At the PBEsol level, YLiGe [P63mc] shows a bulk modulus B of 67 GPa.

According to r²SCAN+U, NiMnO2 [Pmmn] has a maximum local magnetic moment of 4.18 Bohr magnetons, a spontaneous magnetization of 0.00 T and an energy advantage of parallel spin alignment over the best alternative arrangement of -90 meV per magnetic atom.

At the SCAN level, ZrHfC2 [P4/mmm] (remark: doubtful: it includes the strain energy of another functional's geometry) shows an enthalpy of formation of -1.1 eV per atom.

At the HSE06@PBE level, Li2CaPbO4 [I-42m] shows a calculated lowest direct band-gap energy E_dir of 3.127 eV.